Computed values

crystal, space group, functional, result
tetragonal Co₂CaSi₂, I4/mmm, PET-OMat-S (machine-learned potential), unit-cell volume 150.4 Å³; number of atoms in the cell 10
orthorhombic MoUC₂, Pnma, r2SCAN+D3(BJ)-ATM, unit-cell volume (Z = 4) 198.6 Å³